Calculated properties

Task: estimate the r²SCAN+D4 result for the vanadium molybdenum selenide V₆MoSe₁₄ [P6₃/m, no. 176].
Answer: exfoliation energy 18.7 meV/Å²

Q: What does r²SCAN+rVV10 give for BiSb (bismuth antimonide) [R3m, no. 160]?
A: The exfoliation energy is 27.4 meV/Å², the exfoliation energy is 234 meV/atom, the exfoliation energy without relaxing the layer is 35.3 meV/Å² and the layer step in vacuum level is 0.63 eV.

Q: What does r²SCAN+rVV10 give for InAsSe3 [Pmn21] (orbitals: As In Se)?
A: The exfoliation energy is 17.8 meV/Å², the share of As s at the top of a free layer's filled states is 0.00 %, the share of As p at the top of a free layer's filled states is 0.00 %, the share of In s at the top of a free layer's filled states is 0.00 %, the share of In p at the top of a free layer's filled states is 0.00 % and the share of Se s at the top of a free layer's filled states is 0.00 %.

Task: estimate the r²SCAN+rVV10 result for As2O3 [P21] (layer: kind 1 of 2).
Answer: exfoliation energy 17.6 meV/Å², exfoliation energy 64 meV/atom, layer ionisation energy 6.34 eV and layer electron affinity 2.16 eV

Task: estimate the r²SCAN+rVV10 result for the niobium nickel telluride NbNiTe₂ [P2₁/c, no. 14].
Answer: exfoliation energy 24.4 meV/Å², exfoliation energy 76 meV/atom, layer states at Fermi level 0.60 per eV per atom, layer work function 4.58 eV and layer thickness between outermost nuclei 4.62 Å

Q: What does r²SCAN+rVV10 give for LaSnOSe₂ [P4/nmm, no. 129]?
A: The exfoliation energy is 27.0 meV/Å², the exfoliation energy is 44 meV/atom, the layer states at Fermi level is 0.12 per eV per atom, the layer work function is 5.43 eV and the layer thickness between outermost nuclei is 12.13 Å.

Q: What does r²SCAN+rVV10 give for the calcium bismuth telluride CaBi₂Te₄ [R3̄m, no. 166]?
A: The exfoliation energy is 18.1 meV/Å² and the exfoliation energy without the dispersion term is 4.29 meV/Å².

Q: What does r²SCAN+rVV10 give for the bismuth tin telluride Bi₂Sn₃Te₆ [R3̄m, no. 166]?
A: The exfoliation energy is 18.9 meV/Å², the exfoliation energy is 29 meV/atom and the layer ionisation energy is 4.80 eV.

Task: estimate the r²SCAN+rVV10 result for V2O5 [P21/m].
Answer: exfoliation energy 24.3 meV/Å², exfoliation energy 38 meV/atom, layer ionisation energy 9.17 eV and layer electron affinity 7.24 eV

Task: estimate the r²SCAN+rVV10 result for the silver gold fluoride AgAu₂F₁₂ [P1̄, no. 2].
Answer: exfoliation energy 15.9 meV/Å², exfoliation energy 27 meV/atom, layer ionisation energy 10.15 eV and layer electron affinity 9.38 eV

Task: estimate the r²SCAN+rVV10 result for SiTe₂ (silicon ditelluride) [P3̄m1, no. 164].
Answer: exfoliation energy 18.6 meV/Å², exfoliation energy 77 meV/atom, layer states at Fermi level 0.52 per eV per atom, layer work function 5.07 eV and layer thickness between outermost nuclei 3.21 Å

Q: What does r²SCAN+rVV10 give for the lithium zinc bromide LiZnBr₃ [P2₁/m, no. 11]?
A: The exfoliation energy is 14.0 meV/Å², the exfoliation energy is 40 meV/atom, the exfoliation energy from a better stacking is 17.3 meV/Å² and the layer ionisation energy is 7.28 eV.

Task: estimate the r²SCAN+rVV10 result for ZrP₂Se₆ [R3, no. 146].
Answer: exfoliation energy 15.1 meV/Å², exfoliation energy 61 meV/atom, layer ionisation energy 6.32 eV and layer electron affinity 4.30 eV

Q: What does r²SCAN+D4 give for TaNb₈C₃P₅SBr [P3m1, no. 156]?
A: The exfoliation energy is 32.3 meV/Å² and the exfoliation energy without the dispersion term is 17.1 meV/Å².

Q: What does r²SCAN+rVV10 give for 1T-SnSeS?
A: The exfoliation energy is 16.8 meV/Å².

Q: What does r²SCAN+rVV10 give for Lu(OH)₂Cl [P2₁/m, no. 11]?
A: The exfoliation energy is 49.2 meV/Å², the exfoliation energy is 88 meV/atom, the layer ionisation energy is 7.53 eV, the layer electron affinity is 2.63 eV and the layer thickness between outermost nuclei is 5.26 Å.

Task: estimate the r²SCAN+rVV10 result for SnNbO3F [P21/c].
Answer: exfoliation energy 30.7 meV/Å² and exfoliation energy without the dispersion term 14.6 meV/Å²

Q: What does r²SCAN+rVV10 give for Ba2MgAg [R3m]?
A: The exfoliation energy is 31.4 meV/Å², the exfoliation energy is 161 meV/atom, the layer states at Fermi level is 0.85 per eV per atom, the layer work function is 2.57 eV and the layer thickness between outermost nuclei is 4.47 Å.

Task: estimate the r²SCAN+rVV10 result for C12H12BIN8Pb [P-1].
Answer: exfoliation energy 15.6 meV/Å², exfoliation energy 18 meV/atom and layer ionisation energy 5.02 eV

Task: estimate the r²SCAN+rVV10 result for YbHAt [P4/nmm, no. 129].
Answer: exfoliation energy 17.6 meV/Å², exfoliation energy 47 meV/atom and layer ionisation energy 3.40 eV

Task: estimate the r²SCAN+rVV10 result for Ca₂I₃Br [P3̄m1, no. 164].
Answer: exfoliation energy 9.6 meV/Å², exfoliation energy 54 meV/atom, layer ionisation energy 7.10 eV and layer electron affinity 2.67 eV

Task: estimate the r²SCAN+rVV10 result for MoTe₂ (molybdenum ditelluride) [P6₃mc, no. 186].
Answer: exfoliation energy 20.8 meV/Å², exfoliation energy 76 meV/atom, exfoliation energy from a better stacking 22.5 meV/Å² and layer ionisation energy 5.08 eV

Q: What does r²SCAN+rVV10 give for PtTe₂ (platinum ditelluride) [P3̄m1, no. 164]?
A: The exfoliation energy is 26.3 meV/Å², the exfoliation energy is 124 meV/atom and the layer ionisation energy is 4.91 eV.

Task: estimate the r²SCAN+U+rVV10 result for the cobalt manganese oxide CoMnO₄ [Pmc2₁, no. 26].
Answer: exfoliation energy 22.0 meV/Å²

Q: What does r²SCAN+rVV10 give for UHCl₂ [P6₃/mmc, no. 194]?
A: The exfoliation energy is 13.2 meV/Å², the exfoliation energy is 44 meV/atom and the layer ionisation energy is 4.46 eV.

Q: What does r²SCAN+U+rVV10 give for the thulium bismuth telluride TmBiTe₃ [R3̄m, no. 166]?
A: The exfoliation energy is 17.1 meV/Å² and the exfoliation energy without the dispersion term is 3.55 meV/Å².

Task: estimate the rev-vdW-DF2 result for intermetallic SrCu [P6₃/mmc, no. 194].
Answer: exfoliation energy 42.9 meV/Å²

Task: estimate the r²SCAN+rVV10 result for KTaOBr₄ [C2, no. 5].
Answer: exfoliation energy 13.9 meV/Å², exfoliation energy 58 meV/atom, layer ionisation energy 7.38 eV and layer electron affinity 4.88 eV

Task: estimate the r²SCAN+rVV10 result for Pu₂SeCl₂ [R3̄m, no. 166].
Answer: exfoliation energy 15.1 meV/Å², exfoliation energy 41 meV/atom, layer states at Fermi level 0.62 per eV per atom, layer work function 4.33 eV and layer thickness between outermost nuclei 6.95 Å

Q: What does r²SCAN+rVV10 give for Gd2PbAt2 [P-3m1]?
A: The exfoliation energy is 14.0 meV/Å², the exfoliation energy is 48 meV/atom and the exfoliation energy from a better stacking is 14.4 meV/Å².

Q: What does r²SCAN+rVV10 give for CuMgTeSe₃O₁₀ [P1, no. 1]?
A: The exfoliation energy is 33.6 meV/Å² and the exfoliation energy without the dispersion term is 17.3 meV/Å².

Task: estimate the r²SCAN+rVV10 result for C2H3CuN4S [P21/c].
Answer: exfoliation energy 18.6 meV/Å², exfoliation energy 29 meV/atom, layer ionisation energy 4.14 eV and layer electron affinity 1.50 eV